Simulation summary

diamond cubic silicon (Fd-3m, #227), P at a substitutional site paired with Zn at a substitutional site | r2SCAN meta-GGA | association energy for (P(Si)-Zn(Si))⁰ from P(Si)⁺¹ + Zn(Si)⁻¹ (isolated defects minus complex) 1.04 eV | association energy for (P(Si)-Zn(Si))⁻¹ from P(Si)⁺¹ + Zn(Si)⁻² (isolated defects minus complex) 1.31 eV
monoclinic hafnium oxide, Si on the Hf site paired with the H interstitial | r2SCAN meta-GGA | association energy for (Si(Hf)-H(i))⁺¹ from Si(Hf)⁰ + H(i)⁺¹ (isolated defects minus complex) 0.61 eV | association energy for (Si(Hf)-H(i))⁻¹ from Si(Hf)⁰ + H(i)⁻¹ (isolated defects minus complex) 1.81 eV
4H-silicon carbide (P6_3mc, #186), Be on the Si site paired with S on the C site | HSE06 hybrid DFT | association energy for Fermi level at the valence band maximum (isolated defects minus complex) 1.82 eV | association energy for Fermi level in the middle of the gap (isolated defects minus complex) 3.29 eV | association energy for Fermi level at the conduction band minimum (isolated defects minus complex) 2.35 eV | association energy for neutral pair from neutral constituents (isolated defects minus complex) 7.15 eV
quartz-type germanium dioxide, Y on the Ge site paired with the H interstitial | HSE06 hybrid DFT (remark: the host may rearrange around Y_Ge–H_i(+2); Y_Ge can rearrange into a lower defect; the host may rearrange around Y_Ge(+2); a lower state of Y_Ge(+2) may be missing) | association energy for Fermi level at the host's own trapped hole's level (isolated defects minus complex) 0.18 eV
θ-alumina (C2/m, #12), Hf on the Al site paired with an Al-site vacancy | PBE0 (remark: v_Al(-3) may not be converged) | association energy for (Hf(Al)-V(Al))⁻² from Hf(Al)⁺¹ + V(Al)⁻³ (isolated defects minus complex) 1.65 eV
ZB gallium arsenide, O on the As site paired with an As-site vacancy | HSE06 hybrid DFT (remark: the host may rearrange around O_As–v_As(+2); O_As–v_As can rearrange into a lower defect; v_As can rearrange into a lower defect) | association energy for Fermi level at the valence band maximum (isolated defects minus complex) 0.26 eV
baddeleyite (zirconia), Al on the Zr site paired with N on the O site | HSE06 hybrid DFT (remark: the host may rearrange around Al_Zr–N_O(0)) | association energy for neutral pair from neutral constituents (isolated defects minus complex) 2.32 eV
low quartz (silica), As on the Si site paired with C on the O site | HSE06 hybrid DFT (remark: As_Si–C_O(+4) may not be converged; As_Si–C_O can rearrange into a lower defect; the host may rearrange around As_Si–C_O(+4)) | association energy for Fermi level at the valence band maximum (isolated defects minus complex) 0.05 eV